DFT results

formula, symmetry, case, theory, result
Mg6AuZn5, P2/m, -, r2SCAN, formation energy -0.2 eV atom⁻¹
GdSI, #59, -, r2SCAN+rVV10, Néel temperature 2.9 K; magnetic transition temperature (MFA) 8.0 K; Θ_CW -18 K; magnon bandwidth 0.95 meV; highest magnon speed 0.53 km/s
Cr8Ru5 (10-11) surface, #166, 3.9 Å thin film, PBEsol, density of electronic states g(E) within roughly 0.2 eV on either side of the Fermi level 1.203 states/eV per atom
Ga2AlN3, #156, -1% equibiaxial strain in (0001), r2SCAN, energy difference ΔE with respect to the unstrained lattice 3.433 meV atom⁻¹; mean in-plane normal stress in the tension-positive convention -4.810 GPa